Ti4ON3 [Pm-3m]
functional: DFT-r2SCAN
strongest Raman line efficiency: 0 ×10⁻⁹ per cm per sr
total Raman efficiency: 0 ×10⁻⁹ per cm per sr